{"formula": "P4₂/mnm SnO₂(100) with a C2/c Ta₂O₅(110) overlayer, lattice match 3", "xc": "r2SCAN+rVV10 with HSE06 band edges", "valence band offset (Ta₂O₅ relative to SnO₂) [eV]": 0.708, "conduction band offset (Ta₂O₅ relative to SnO₂) [eV]": 2.54}
{"formula": "FeCo2Al4", "sg": "I4/mmm", "xc": "r2SCAN", "remark": "doubtful", "E_f [eV/atom]": -0.34}